| formula | symmetry | case | functional | adsorption energy of H on an anion [eV] |
|---|---|---|---|---|
| NaFeW₂O₈ | No. 13 | (010)-oriented surface | r2SCAN+U | -0.63 |